First-principles data

When Sb2STe2 [C2/m] is calculated with r2SCAN+D3(BJ), the N(E) within ~0.2 eV of E_F is 0.327 states/eV per atom.
When YAuIn5 [P4/mmm] is calculated with DFT (LDA), the N(E) within ~0.2 eV of E_F is 0.411 states/eV per atom.
We ran AM05 on FeCo4Ni2Pd [Pm] and found that its N(E) within ~0.2 eV of E_F is 1.071 states/eV per atom, its spin polarization P close to the Fermi level is -71.90 % and its largest local magnetic moment (spin contribution) is 2.675 μB.
We ran DFT (r2SCAN) on Co2Pt2Ni [Imm2] and found that its N(E) within ~0.2 eV of E_F is 0.927 states/eV per atom, its spin polarization P close to the Fermi level is -68.65 % and its largest local magnetic moment (spin contribution) is 2.029 μB.
When the (010) surface of Ti2WCu4Al [P21/m] (8.3 Å film) is calculated with hybrid DFT (HSE06), the N(E) within ~0.2 eV of E_F is 0.372 states/eV per atom.
When Zr3SSeTe4 [P3m1] (+1% (0001) biaxial strain) is calculated with DFT (LDA), the N(E) within ~0.2 eV of E_F is 0.284 states/eV per atom, the strain energy per atom is 1.693 meV/atom and the mean in-plane stress (negative in compression) is 1.052 GPa.
When Sc4AgZn2In [R-3m] is calculated with DFT (r2SCAN), the N(E) within ~0.2 eV of E_F is 0.706 states/eV per atom.
When Mn3N [P-6m2] is calculated with DFT (r2SCAN), the N(E) within ~0.2 eV of E_F is 0.642 states/eV per atom and the Fermi velocity averaged over the Fermi surface is 3.512 10⁵ m/s.
When Sc3AlC [P6_3/mmc] (lattice parameters set to Sc3AlO values) is calculated with HSE12, the N(E) within ~0.2 eV of E_F is 0.138 states/eV per atom.
When the (0001) surface of PdAg3 [P63/mmc] (11.6 Å film) is calculated with DFT-PBEsol (remark: doubtful), the N(E) within ~0.2 eV of E_F is 0.293 states/eV per atom.
We ran DFT-PBEsol on the (100) surface of Pd2AuIn2 [P4/mbm] (3.7 Å film) and found that its N(E) within ~0.2 eV of E_F is 0.699 states/eV per atom.
When a (010)-oriented Au4Cu2Zn3 surface [C2/m] (d_slab = 7.6 Å) is calculated with HISS (remark: doubtful), the N(E) within ~0.2 eV of E_F is 0.270 states/eV per atom.
We ran WC on MgWRh2 [P4/mmm] and found that its N(E) within ~0.2 eV of E_F is 0.637 states/eV per atom, its Fermi velocity averaged over the Fermi surface is 5.178 10⁵ m/s, its Hill shear modulus is 101.3 GPa, its VRH Young's modulus is 255.3 GPa, its c11 is 355.1 GPa and its c12 is 87.10 GPa.
When TaIrAl [Imma] is calculated with HSEsol, the N(E) within ~0.2 eV of E_F is 0.608 states/eV per atom.
When a freestanding sheet of Hf3S2SeTe3 [Cm] (thickness of 2 layers) is calculated with rVV10, the N(E) within ~0.2 eV of E_F is 0.175 states/eV per atom.
When Nb6Cr2Sn [Imm2] (-3% (001) biaxial strain) is calculated with WC, the N(E) within ~0.2 eV of E_F is 1.037 states/eV per atom.
We ran DFT (r2SCAN) on Cs2RuCl5Br [I4mm] (uniaxial strain ∥ [100]: -0.75%) and found that its N(E) within ~0.2 eV of E_F is 0.551 states/eV per atom, its spin polarization P close to the Fermi level is -100 %, its largest local magnetic moment (spin contribution) is 1.506 μB, its strain energy per atom is 0.183 meV/atom and its σ_uniaxial (tensile > 0) is -0.156 GPa.
When L12 Pt3In [Pm-3m] is calculated with vdW-DF3-opt1, the N(E) within ~0.2 eV of E_F is 0.769 states/eV per atom and the Fermi velocity averaged over the Fermi surface is 3.969 10⁵ m/s.
We ran PBEsol+SOC on Hf5Co [P4/mmm] and found that its N(E) within ~0.2 eV of E_F is 1.105 states/eV per atom.
We ran SG4 on a (100)-oriented CuSn2 surface [Pnma] (d_slab = 5.3 Å) (remark: doubtful) and found that its N(E) within ~0.2 eV of E_F is 0.560 states/eV per atom.
We ran vdW-DF2 on VReS3Se [P3m1] (remark: doubtful: a missing or small moment may come from starting with too little spin, or none) and found that its N(E) within ~0.2 eV of E_F is 1.119 states/eV per atom.
When Hf2ZrCo [Cmc2_1] (uniaxial strain ∥ [100]: -1.6%) is calculated with r2SCAN+rVV10, the N(E) within ~0.2 eV of E_F is 1.139 states/eV per atom.
We ran HSE06+D3(BJ) on a sheet of Ni3GaTe2 (two layers, turned 180°, Te over Ga) and found that its N(E) within ~0.2 eV of E_F is 0.409 states/eV per atom.
We ran MS2 on SnGe4 [R3m] and found that its N(E) within ~0.2 eV of E_F is 0.036 states/eV per atom.
We ran HSE03 on Mo3Pd2 [I4/mmm] and found that its N(E) within ~0.2 eV of E_F is 0.755 states/eV per atom.
When Mg2Pt4B [Cmmm] (-3% biaxial strain in the (001) plane, other dimensions held) is calculated with hybrid DFT (HSE06) (remark: doubtful: differences from other cells or methods may come from unequal k-meshes, smearings or other settings), the N(E) within ~0.2 eV of E_F is 0.215 states/eV per atom.
We ran hybrid DFT (HSE06) on MnMoP2 [P6_3/mmc] and found that its N(E) within ~0.2 eV of E_F is 0.312 states/eV per atom, its spin polarization P close to the Fermi level is -41.43 % and its largest local magnetic moment (spin contribution) is 2.762 μB.
When YAu5Al2 [I4/mmm] is calculated with DFT (r2SCAN), the N(E) within ~0.2 eV of E_F is 0.351 states/eV per atom.
When HfTi3CrC5 [R3m] (-0.75% (0001) biaxial strain) is calculated with DFT (r2SCAN), the N(E) within ~0.2 eV of E_F is 0.281 states/eV per atom, the strain energy per atom is 2.144 meV/atom and the mean in-plane stress (negative in compression) is -4.280 GPa.
When SrPd2ZnAl [I-4m2] is calculated with r2SCAN+D3(BJ)-ATM, the N(E) within ~0.2 eV of E_F is 0.407 states/eV per atom.
When YAu2GaAl [P4/nmm] (-1.6% biaxial strain in the (001) plane) is calculated with DFT-PBEsol, the N(E) within ~0.2 eV of E_F is 0.484 states/eV per atom and the mean in-plane stress (negative in compression) is -0.733 GPa.
We ran DFT-PBEsol on GeSe2 [I4_1/amd] and found that its N(E) within ~0.2 eV of E_F is 0.303 states/eV per atom.